Computed values

Q: What does DFT-r2SCAN give for PdAgSn4 [P4/mmm]?
A: The nearest neighbours (Pd–Sn) is 2.82 Å and the nearest neighbours (Ag–Sn) is 2.90 Å.

Q: What does r²SCAN+rVV10 give for C14H10CuN2O8 [P-1]?
A: The nearest neighbours (N–H) is 1.04 Å, the nearest neighbours (H–C) is 1.08 Å, the nearest neighbours (C–O) is 1.23 Å, the nearest neighbours (C–C) is 1.38 Å and the nearest neighbours (Cu–O) is 1.92 Å.

Q: What does DFT-r2SCAN give for Au5GaAl [Imma]?
A: The nearest neighbours (Au–Al) is 2.61 Å and the nearest neighbours (Au–Ga) is 2.65 Å.

Q: What does r²SCAN+rVV10 give for CsPCl6 [R-3m]?
A: The nearest neighbours (P–Cl) is 2.16 Å and the nearest neighbours (Cs–Cl) is 3.73 Å.

Q: What does r²SCAN+rVV10 give for Cs4FeSe4 [P42/nmc]?
A: The nearest neighbours (Fe–Se) is 2.33 Å and the nearest neighbours (Cs–Se) is 3.62 Å.

Q: What does DFT-r2SCAN give for LiIrSn4 [I4/mcm]?
A: The nearest neighbours (Ir–Sn) is 2.82 Å and the nearest neighbours (Li–Ir) is 2.85 Å.

Q: What does r²SCAN+U give for V3F10 [Pmma]?
A: The nearest neighbours (V–F) is 1.88 Å.

Task: estimate the r²SCAN+rVV10 result for KInThBr6 [P-31c].
Answer: nearest neighbours (Th–Br) 2.84 Å, nearest neighbours (In–Br) 3.25 Å and nearest neighbours (K–Br) 3.26 Å

Q: What does r²SCAN+rVV10 give for PdCr2Te4 [Fd-3m]?
A: The nearest neighbours (Pd–Te) is 2.60 Å and the nearest neighbours (Cr–Te) is 2.71 Å.

Task: estimate the DFT-r2SCAN result for RbFeRuAs2 [I-4m2].
Answer: nearest neighbours (Fe–As) 2.42 Å, nearest neighbours (Ru–As) 2.42 Å and nearest neighbours (Rb–As) 3.53 Å

Task: estimate the DFT-r2SCAN result for Hf4GeAs7 [Pm].
Answer: nearest neighbours (Ge–As) 2.55 Å, nearest neighbours (As–As) 2.57 Å, nearest neighbours (Hf–As) 2.75 Å and nearest neighbours (Hf–Ge) 2.76 Å

Q: What does DFT-r2SCAN give for Pd2PtGa2 [Cmc21]?
A: The nearest neighbours (Pd–Ga) is 2.53 Å and the nearest neighbours (Pt–Ga) is 2.55 Å.

Q: What does r²SCAN+U give for TlCoF5 [C2/c]?
A: The nearest neighbours (Co–F) is 2.00 Å and the nearest neighbours (Tl–F) is 2.09 Å.

Task: estimate the r²SCAN+rVV10 result for CsRbCdI4 [P21/m].
Answer: nearest neighbours (Cd–I) 2.77 Å, nearest neighbours (Rb–I) 3.69 Å and nearest neighbours (Cs–I) 3.79 Å

Task: estimate the DFT-r2SCAN result for Fe3In2S2 [R-3m].
Answer: nearest neighbours (Fe–S) 2.24 Å and nearest neighbours (Fe–In) 2.70 Å

Q: What does DFT-r2SCAN give for Sr2Pb [Pnma]?
A: The nearest neighbours (Sr–Pb) is 3.35 Å.

Task: estimate the r²SCAN+rVV10 result for K2Hg2Te2Se [C2/m].
Answer: nearest neighbours (Hg–Se) 2.63 Å, nearest neighbours (Hg–Te) 2.82 Å and nearest neighbours (K–Se) 3.20 Å

Q: What does r²SCAN+rVV10 give for Y3Te2Se [C2/m]?
A: The nearest neighbours (Y–Se) is 2.83 Å and the nearest neighbours (Y–Te) is 3.02 Å.

Task: estimate the DFT-r2SCAN result for Ba2AmZrO6 [P4/mmm].
Answer: nearest neighbours (Zr–O) 2.09 Å, nearest neighbours (Am–O) 2.13 Å and nearest neighbours (Ba–O) 3.04 Å

Task: estimate the r²SCAN+rVV10 result for C10H20N4O6 [P21/c].
Answer: nearest neighbours (H–N) 1.01 Å, nearest neighbours (H–O) 1.05 Å, nearest neighbours (C–H) 1.08 Å, nearest neighbours (C–O) 1.23 Å and nearest neighbours (C–N) 1.34 Å

Q: What does r²SCAN+rVV10 give for RhBi2 [C2/m]?
A: The nearest neighbours (Rh–Bi) is 2.73 Å.

Task: estimate the r²SCAN+U result for MnV(PO4)2(OH)2 [P-1].
Answer: nearest neighbours (H–O) 0.98 Å, nearest neighbours (P–O) 1.53 Å, nearest neighbours (V–O) 1.87 Å and nearest neighbours (Mn–O) 1.88 Å

Q: What does r²SCAN+rVV10 give for C11H11NO5Zn [P-1]?
A: The nearest neighbours (H–C) is 1.08 Å, the nearest neighbours (C–O) is 1.25 Å, the nearest neighbours (N–C) is 1.32 Å, the nearest neighbours (C–C) is 1.38 Å and the nearest neighbours (Zn–O) is 2.00 Å.

Q: What does DFT-r2SCAN give for Zr4NiGa3 [Pmm2]?
A: The nearest neighbours (Ga–Ga) is 2.51 Å, the nearest neighbours (Ni–Ga) is 2.52 Å, the nearest neighbours (Zr–Ni) is 2.66 Å and the nearest neighbours (Zr–Ga) is 2.79 Å.

Task: estimate the DFT-r2SCAN result for La3Ag4Al2 [C2/m].
Answer: nearest neighbours (Ag–Al) 2.68 Å and nearest neighbours (La–Ag) 3.22 Å

Q: What does r²SCAN+U give for BaCoCr2O8 [C2/m]?
A: The nearest neighbours (Cr–O) is 1.63 Å, the nearest neighbours (Co–O) is 2.04 Å and the nearest neighbours (Ba–O) is 2.79 Å.

Task: estimate the DFT-r2SCAN result for La2Ni3RuP4 [P-4m2].
Answer: nearest neighbours (Ni–P) 2.28 Å, nearest neighbours (Ru–P) 2.40 Å and nearest neighbours (La–P) 3.06 Å

Task: estimate the DFT-r2SCAN result for Ce2ScB6C3 [P6/mmm].
Answer: nearest neighbours (B–C) 1.49 Å, nearest neighbours (Sc–B) 2.52 Å and nearest neighbours (Ce–C) 2.59 Å

Task: estimate the DFT-r2SCAN result for Pb2MnPaS5 [Cmc21].
Answer: nearest neighbours (Mn–S) 2.36 Å, nearest neighbours (Pa–S) 2.73 Å and nearest neighbours (Pb–S) 2.84 Å

Task: estimate the DFT-r2SCAN result for Y2RhZn [Amm2].
Answer: nearest neighbours (Rh–Zn) 2.65 Å, nearest neighbours (Y–Zn) 2.95 Å and nearest neighbours (Y–Rh) 2.97 Å

Task: estimate the r²SCAN+rVV10 result for Rb8O3Br2 [P63mc].
Answer: nearest neighbours (Rb–O) 2.69 Å and nearest neighbours (Rb–Br) 3.26 Å

Q: What does DFT-r2SCAN give for SrPd3Be2 [P6/mmm]?
A: The nearest neighbours (Pd–Be) is 2.37 Å and the nearest neighbours (Sr–Be) is 3.24 Å.